With r²SCAN, we obtain for a (010) slab of monoclinic Zr<sub>2</sub>S<sub>3</sub> (space group C2/m, No. 12) (thickness t = 16.1 Å) an electron work function of 4.1 eV. Calculations on monoclinic MnSbPoO<sub>6</sub> (space group Cc, No. 9) with r2SCAN+U yield an effective valence band density of states (300 K) of 2e+20 cm^-3, a ΔE to next VB (same spin) of 0.08 eV and a separation of the valence-band edges of the two spin channels of 0.80 eV. With r²SCAN, we obtain for orthorhombic Pt<sub>5</sub>CuZn<sub>6</sub> (space group Cmmm, No. 65) an unscreened free-electron (Drude) plasma energy of 6.87 eV, a smallest principal value of unscreened ħω_p of 6.03 eV, a first (lowest) plasmon energy of 14.84 eV, a LSPR quality factor −ε′/ε″ (λ = 633 nm) of 0.62, a solar energy absorption of an opaque layer of 32 % and a T<sub>lum</sub> (film thickness 10 nm) of 34 %. With r²SCAN, we obtain for tetragonal TaPt<sub>9</sub>Zn<sub>2</sub> (space group P4/mmm, No. 123) a tantalum 5d density of states at the Fermi energy per eV per tantalum atom of 0.28, a platinum 5d density of states at the Fermi energy per eV per platinum atom of 0.76 and a zinc 3d density of states at the Fermi energy per eV per zinc atom of 0.012. Calculations on monoclinic PtInGa<sub>4</sub> (space group P2<sub>1</sub>/m, No. 11) with r²SCAN yield a Fermi-level DOS including spin-orbit effects of 0.30 per eV per atom. Calculations on rhombohedral LaMgPd<sub>4</sub>Sn<sub>2</sub> (space group R-3m, No. 166) with r²SCAN yield an average Bader volume per La atom of 22.5 Å3, an average Bader volume per Mg atom of 5.3 Å3, an average Bader volume per Pd atom of 22.0 Å3 and an average Bader volume per Sn atom of 20.6 Å3. With PBEsol, we obtain for monoclinic Sn<sub>2</sub>Ge<sub>3</sub>Si<sub>3</sub> (space group Pm, No. 6) a mean density of states in a window of roughly ±0.4 eV centred on E<sub>F</sub> of 0.066 states/eV per atom, a G<sub>H</sub> of 42.78 GPa, a polycrystalline Young's modulus (Hill) of 105.7 GPa, a ν<sub>VRH</sub> of 0.235, an empirical-model Hv of 6.460 GPa and a longitudinal acoustic velocity (polycrystalline average) of 5.172 km/s. With HSE06, we obtain for monoclinic C<sub>7</sub>H<sub>7</sub>NO (space group P2<sub>1</sub>/c, No. 14) a calculated min. direct gap of 3.89 eV and a calculated band gap including spin-orbit coupling of 3.86 eV. Calculations on Re(0001) deposited on wurtzite-structured AlN(11−20) with r2SCAN+rVV10 with HSE06 band edges yield a barrier height Φ<sub>Bn</sub> of 2.85 eV. With r²SCAN, we obtain for a (110) slab of orthorhombic AgAu<sub>3</sub>Zn<sub>2</sub> (space group Cmmm, No. 65) (outermost layer a half layer of Ag, subsurface Au) a tensile surface stress τ averaged over in-plane directions of 1.3 N/m. Calculations on orthorhombic HgZnSe<sub>2</sub> (space group Pna2<sub>1</sub>, No. 33) with r2SCAN + spin-orbit coupling (remark: The undoped crystal's own electrons and holes change the coefficient by 10 μV/K or more up to 10¹⁸ per cm³ at 600 K and up to 10¹⁹ at 900 K, and the second set's often at heavier doping and lower temperature too. Those values, of which some even have their sign reversed, hang on the gap, and on giving electrons and holes the same relaxation time. r2SCAN usually makes a gap too narrow. HSE06 gives these bands a gap of 0.97 eV) yield an electrical conductivity per relaxation time σ/τ of the undoped material at 600 K of 0.039 ×10¹⁸ per Ω m s and an electrical conductivity per relaxation time σ/τ of the undoped material at 900 K of 0.30 ×10¹⁸ per Ω m s. With r²SCAN, we obtain for Ca4Zn3F14 (space group P-62m) an ordinary refractive index of 1.543 and a refractive index n<sub>c</sub> (E ∥ c) of 1.533. With r2SCAN+rVV10, we obtain for P63mc CdSe(11-20) on Fm-3m Li3Sb(100) a work of separation W<sub>sep</sub> of 0.817 J m-2, a minimum atom–atom distance between film and substrate of 2.36 Å and an interfacial dipole shift of 1.91 eV. With r2SCAN+rVV10, we obtain for triclinic C<sub>14</sub>H<sub>10</sub>Cl<sub>4</sub>FeO<sub>2</sub>S<sub>7</sub> (space group P-1, No. 2) a calculated electronic band gap of 0.5 eV. Calculations on monoclinic Rb<sub>4</sub>Hg<sub>2</sub>O (space group C2/m, No. 12) with r²SCAN yield a hyperbolic window width of 0.54 eV and an interband ε<sub>2</sub> averaged over 800–2500 nm of 7.9. Calculations on a (11-20) slab of rhombohedral Zr<sub>2</sub>W<sub>2</sub>C<sub>3</sub> (space group R-3m, No. 166) (thickness t = 7.8 Å) with r²SCAN (remark: doubtful: the cells may differ in a second way, such as a distortion that only some of them made, so their differences needn't come from the stated change) yield a shortest interatomic contact of 2.010 Å.